Simulation summary

tetragonal Cs2WOF5 in I4mm, no. 107 by r²SCAN+U -> energy above hull 0.0 meV/atom, density 4.83 g/cm³